Calculated properties

Compound  Symmetry  Theory  Remark  Result
amorphous Ta52Al35Zr13 oxide  -  r2SCAN+rVV10  a learned potential made the glass  mass density 6.221 g/cm³; tensile modulus 103.018 GPa; average cation coordination number 5.311; average bond distance 1.936 angstrom; per-atom formation energy -3.145 eV per atom
tetragonal Sr₂Au₃In₄Bi  No. 115  DFT (r2SCAN)  -  ρ 9.00 g/cm³